Nb2Mn3Si (P63/mmc) by r²SCAN -> field gradient Vzz (Nb) -0.36 ×10²¹ V/m², field gradient's asymmetry (Nb) 0.00, quadrupole coupling size (Nb) 2.82 MHz, highest NQR line (Nb) 0.469 MHz, field gradient Vzz (Mn) -4.19 ×10²¹ V/m², field gradient's asymmetry (Mn) 0.37
TiTaB4 (P6/mmm) by r²SCAN -> bulk modulus 288 GPa
MnGe2F6 (P21/c) by r2SCAN+U -> rms displacement along one axis at 0 K (Mn) 0.051 Å, rms displacement along one axis at 0 K (Ge) 0.053 Å, rms displacement along one axis at 0 K (F) 0.076 Å
SrTe (P63/mmc) by r2SCAN+rVV10 -> energy above hull 66 meV/atom, cohesive energy 4.20 eV/atom, density 4.77 g/cm³, formation energy with spin-orbit coupling -1.966 eV/atom [experiment: SrTe (Fm-3m): cohesive energy = 165 kcal/mol; SrTe (rock-salt, Fm-3m): density = 4.83 g/cm³]
P63/mmc TaS2(0001)/R-3m Bi2Se3(0001) junction by r2SCAN+rVV10 (remark: this method failed a lab check: work of separation) -> work of separation 0.300 J/m²
W3Se2Te4 (P3m1), -1.6% uniaxial strain along [1-100] by r2SCAN+rVV10 -> lattice constant a 3.418 Å, lattice constant c 21.59 Å, density 9.186 g/cm³, mean distance to the nearest neighbour 2.652 Å, shortest distance from Se to its first shell of neighbours 2.553 Å, longest distance from Se to its first shell of neighbours 2.568 Å
BaPt6Sb4 (I-42m) by r²SCAN -> states at the Fermi level per eV per atom of its element (Ba 5d) 0.36, states at the Fermi level per eV per atom of its element (Pt 5d) 0.29, states at the Fermi level per eV per atom of its element (Sb 5s) 0.069, states at the Fermi level per eV per atom of its element (Sb 5p) 0.38
MnTi6C3O6 (P-31m) by r²SCAN -> density 4.47 g/cm³, energy above competing phases 76 meV/atom, cohesive energy 6.65 eV/atom, states at Fermi level 0.24 per eV per atom
Zr3SiO8 (I-42m) by r2SCAN+rVV10 -> shear modulus 46 GPa, Young's modulus 129 GPa
ordered ZnSn0.5Ge0.5N2 (Pmn21) by derived from HSE06, and from the study of doping limits (r2SCAN, against HSE06's band edges) -> span between the two doping limits 1.56 eV
Tl4AcNp3O12 (C2/m) by r2SCAN+U -> energy above hull 36 meV/atom, density 9.51 g/cm³
PdPt12Cu3 (P4/mmm) by r²SCAN -> resistivity times mean free path along worst axis 8.41 ×10⁻¹⁶ Ω m²
Ba5Hf4S13 (I4/mmm), (102) surface, BaS-terminated, with HfS2 beneath, from the bulk band edges by r2SCAN+rVV10 -> surface electron affinity 4.0 eV
Ag4InGa4 (P42/nmc) by r²SCAN -> absorption of a small sphere in water (400 to 700 nm) 9.9 μm²/μm³, absorption of a small sphere in water (700 to 1350 nm) 2.8 μm²/μm³
LaPdZn2Al (Imm2) by PBEsol -> lowest optical phonon at the zone centre (negative if imaginary) 76.80 cm⁻¹
ordered Hf0.5Zr0.5O2 (I-4m2) by vdW-DF-C09 -> calculated band gap 3.9 eV